When Sr₂HgAs₂ in Ibam is calculated with DFT-r2SCAN, the unit cell volume is 587.6 Å³ and the number of formula units Z is 4.

When Cs₂PtAuO₆ in Fm3̄m is calculated with DFT-PBE, the unit cell volume (40 atoms) is 617.8 Å³.

When Sc₃CoNiPt in I4/mmm is calculated with PET-OMat-S (machine-learned potential), the cell volume (24 atoms) is 394.7 Å³.

When FeNi4 in P63/mmc is calculated with DFT-r2SCAN, the volume of the conventional unit cell (Z = 2) is 107.6 Å³.

We ran DFT-PBEsol on ZnHg₃TeSe₃ in Cm and found that its unit cell volume (16 atoms) is 457.8 Å³.

We ran DFT-r2SCAN on MnCuF₆ in R3̄ (remark: not the ground state) and found that its volume of the conventional unit cell (hexagonal axes, 24 atoms) is 275.6 Å³.

When PdNi₂ in P3̄m1 is calculated with PET-OMat-S (machine-learned potential), the volume of the conventional unit cell is 37.48 Å³, the number of formula units Z is 1 and the volume per atom is 12.49 Å³.

We ran PET-OMat-S (machine-learned potential) on AgCuCl2 in R-3m and found that its conventional cell volume (hexagonal axes, 12 atoms) is 229.5 Å³ and its volume per atom is 19.13 Å³.

When Li₂EuNb₂O₇ in I4/mmm is calculated with DFT-r2SCAN, the volume of the conventional unit cell (Z = 2) is 282.5 Å³.

We ran DFT-PBE on ZrPtSi2 in Pmn21 and found that its unit cell volume (8 atoms) is 127.4 Å³.

When W2Nb2GeSi7 in P4mm is calculated with MACE-MPA-0 (machine-learned potential), the conventional cell volume is 171.1 Å³ and the number of formula units Z is 1.

We ran DFT-PBEsol on CdHg₇S₆Se₂ in P3m1 and found that its unit cell volume is 420.5 Å³ and its number of formula units Z is 1.

We ran DFT-r2SCAN on CuIn₅ in P4/mmm and found that its conventional cell volume is 139.1 Å³ and its number of atoms in the cell is 6.

When W₅Mo₄ in I4/mmm is calculated with DFT-PBEsol, the volume of the conventional unit cell is 280.1 Å³ and the number of atoms in the cell is 18.

When Ba₄CaF₁₀ in I4/m is calculated with DFT-r2SCAN, the unit cell volume is 552.5 Å³ and the number of formula units Z is 2.

When Cu₄Mn₃FeIn₈O₂₀ in Pmm2 is calculated with r2SCAN+U, the unit cell volume (Z = 1) is 455.4 Å³.